At the r2SCAN level, orthorhombic SmBS3 in Pna21 (remark: signs depend on the cell's orientation) shows an EO coefficient r42 of -4.13 pm/V, an EO coefficient r23 of -3.25 pm/V, an EO coefficient r33 of 2.31 pm/V, an EO coefficient r51 of -0.11 pm/V and an EO coefficient r13 of 0.03 pm/V. At the r2SCAN level, La3Ga5SiO14 in P3 (remark: signs depend on the cell's orientation) shows an EO coefficient r13 of 6.59 pm/V, an EO coefficient r33 of 5.64 pm/V, an EO coefficient r11 of 3.34 pm/V, an EO coefficient r41 of -1.68 pm/V, an EO coefficient r22 of 1.47 pm/V and an EO coefficient r51 of 0.42 pm/V. According to r2SCAN and r2SCAN+rVV10, ZnAl2TeSe3 in P1 (remark: signs depend on the cell's orientation) has an EO coefficient r41 of -2.32 pm/V, an EO coefficient r52 of -2.32 pm/V, an EO coefficient r63 of -2.19 pm/V, an EO coefficient r11 of -0.62 pm/V, an EO coefficient r53 of -0.53 pm/V and an EO coefficient r23 of -0.46 pm/V. According to r2SCAN, Mg2GeSiN4 in Pmn21 (remark: signs depend on the cell's orientation) has an EO coefficient r33 of -0.95 pm/V, an EO coefficient r13 of 0.86 pm/V, an EO coefficient r51 of 0.66 pm/V, an EO coefficient r23 of 0.43 pm/V and an EO coefficient r42 of 0.14 pm/V.